Within HSE06+D3, trigonal Al6Te2Se3S [#156] (-2% biaxial strain in the (0001) plane) is found to have a volume per atom of 26.0 Å3/atom.
hexagonal Hf2Mn3Ge [#194] was studied in r2SCAN meta-GGA, where its volume per atom equals 16.1 Å3/atom.
Within r2SCAN meta-GGA, Ba4Sb6O19 [I23] is found to have a volume per atom of 15.1 Å3/atom.
triclinic CuAgIn2S2Se2 [#1] was studied in r2SCAN meta-GGA, where its volume per atom equals 24.5 Å3/atom.
monoclinic Cs2YbP2O7 [#8] was studied in r2SCAN meta-GGA, where its volume per atom equals 16.8 Å3/atom.
tetragonal Zr5In7Ga5Sn3 [#87] was studied in r2SCAN meta-GGA, where its volume per atom equals 20.8 Å3/atom.
Within r2SCAN+D3(BJ), Mg3Zn2O5 [C2/m] (+0.75% biaxial strain in the (010) plane) is found to have a volume per atom of 9.4 Å3/atom.
tetragonal SrAu2O2 [#141] was studied in r2SCAN meta-GGA, where its volume per atom equals 17.5 Å3/atom.
Within r2SCAN meta-GGA, HfTi4Ni [P4/mmm] is found to have a volume per atom of 16.7 Å3/atom.
Within r2SCAN meta-GGA, hexagonal HfMoNi6 [#187] is found to have a volume per atom of 12.0 Å3/atom.
Sr2TeI2 [P-3m1] was studied in r2SCAN+rVV10, where its volume per atom equals 42.0 Å3/atom.
wurtzite-derived Zn2PN3 was studied in HSE06 hybrid DFT, where its volume per atom equals 10.5 Å3/atom.
orthorhombic La3AsS2 [#71] was studied in r2SCAN meta-GGA, where its volume per atom equals 27.0 Å3/atom.
Within r2SCAN+D3(BJ), orthorhombic HF [#36] (at 1 GPa) (remark: doubtful: two programs disagree under rVV10) is found to have a volume per atom of 7.9 Å3/atom.
Within r2SCAN meta-GGA, rhombohedral Ta4Nb3Co6 [#166] is found to have a volume per atom of 14.2 Å3/atom.
Within r2SCAN+rVV10, CaMg(HAsO4)2·2H2O [P-1] is found to have a volume per atom of 10.4 Å3/atom.
Within r2SCAN meta-GGA, tetragonal Nb4CrC4 [#87] is found to have a volume per atom of 12.2 Å3/atom.
Within r2SCAN meta-GGA, tetragonal Zr5BN4 [#87] is found to have a volume per atom of 12.5 Å3/atom.
Within SevenNet-0 (machine-learned potential), BaSrSbBr [R3m] is found to have a volume per atom of 40.3 Å3/atom.
tetragonal Mg3ZnO4 [#129] (-2.25% biaxial strain in the (001) plane) was studied in vdW-DF-cx, where its volume per atom equals 9.4 Å3/atom.
orthorhombic V2Ir2Ge9 [#44] was studied in HSE06 hybrid DFT, where its volume per atom equals 19.9 Å3/atom.
Within r2SCAN meta-GGA, monoclinic W2O5 [#15] is found to have a volume per atom of 11.7 Å3/atom.
orthorhombic Hf2TiN [#65] was studied in PET-OMAD-S (machine-learned potential), where its volume per atom equals 16.0 Å3/atom.
Within r2SCAN meta-GGA, Cs2Au2Hg [I4/mmm] is found to have a volume per atom of 47.0 Å3/atom.